Simulation summary

At the revPBE level, CPb2O6 (space group C2) shows a cell volume V (Z = 2) of 237.0 Å³.

At the DFT-r2SCAN level, TcHo₂H₆ (space group Fm-3m, no. 225) shows a cell volume V (Z = 4) of 351.4 Å³ and a volume per atom of 9.760 Å³.

According to DFT-PBE, NbSF2 (space group P4/mmm) has a cell volume V (4 atoms) of 80.21 Å³ and a volume per atom of 20.05 Å³.

According to DFT-HSE06, Ta₂Rb₂O₃F₆ (space group P-3m1, no. 164) has a cell volume V of 226.1 Å³, a number of atoms in the cell of 13 and a volume per atom of 17.39 Å³.

According to DFT-HSE06, Ca2CrO3 (space group Immm) has a cell volume V (12 atoms) of 153.6 Å³.

At the BEEF-vdW level, Cu₂V (space group Immm, no. 71) shows a cell volume V (6 atoms) of 75.35 Å³.

At the DFT-r2SCAN level, Ca₃GeO (space group Imma, no. 74) shows a cell volume V of 417.1 Å³, a number of atoms in the cell of 20 and a volume per atom of 20.85 Å³.

At the BLYP level, Mg₃SeTe₂ (space group P3m1, no. 156) shows a cell volume V (Z = 1) of 198.1 Å³ and a volume per atom of 33.02 Å³.

According to DFT-PBE, Pd₂CaP₂ (space group I4/mmm, no. 139) has a cell volume V (10 atoms) of 169.7 Å³ and a volume per atom of 16.97 Å³.

At the PET-MAD-S 1.6 (machine-learned potential) level, PtMo₃SeS₃Te₄ (space group R3m, no. 160) shows a cell volume V (hexagonal axes) of 810.0 Å³ and a number of atoms in the cell of 36.

At the DFT-HSE06 level, CuNiNb (space group I4mm, no. 107) shows a cell volume V (Z = 2) of 79.99 Å³ and a volume per atom of 13.33 Å³.

According to DFT-r2SCAN, Sm-type yttrium (space group R-3m, no. 166) has a cell volume V (hexagonal axes, 9 atoms) of 301.1 Å³ and a volume per atom of 33.46 Å³.

According to DFT-r2SCAN, barium monosilicide (space group Pnma, no. 62) has a cell volume V (Z = 4) of 250.3 Å³.

According to DFT-PBEsol, AlZn₂Rh₃ (space group Cmmm, no. 65) has a cell volume V of 314.5 Å³ and a number of atoms in the cell of 24.

According to DFT-r2SCAN, AlMnCrB₂ (space group Amm2, no. 38) has a cell volume V of 93.90 Å³, a number of formula units Z of 2 and a volume per atom of 9.390 Å³.

According to WC, TiZr₃S₈ (space group R-3m, no. 166) has a cell volume V (hexagonal axes) of 782.8 Å³ and a number of atoms in the cell of 36.

At the DFT-r2SCAN level, GaAl₅Ag₁₂ (space group P-62m, no. 189) shows a cell volume V of 296.8 Å³ and a number of formula units Z of 1.

According to PET-OMAD-S (machine-learned potential), Ca₂In₂AsSb (space group P4mm, no. 99) has a cell volume V (6 atoms) of 167.4 Å³.

According to DFT-r2SCAN, Co₂Ni₅SiGe₃ (space group P3m1, no. 156) has a cell volume V of 130.8 Å³ and a number of formula units Z of 1.

According to DFT-r2SCAN, Hf2CuSi4 (space group Cmcm) has a cell volume V of 434.6 Å³ and a number of formula units Z of 4.

At the DFT-PBEsol level, Co₄GeSi₃ (space group Pmc2₁, no. 26) shows a cell volume V of 186.0 Å³ and a number of formula units Z of 2.

At the PET-MAD-S 1.6 (machine-learned potential) level, Ga₃InN₄ (space group P-4m2, no. 115) shows a cell volume V of 98.72 Å³ and a number of atoms in the cell of 8.

At the PBE+D3(BJ) level, TiMoSe4 (space group Pmma) shows a cell volume V (12 atoms) of 242.4 Å³.

At the MACE-MPA-0 (machine-learned potential) level, AlSc4Zr (space group P4/mmm) shows a cell volume V of 136.5 Å³, a number of formula units Z of 1 and a volume per atom of 22.75 Å³.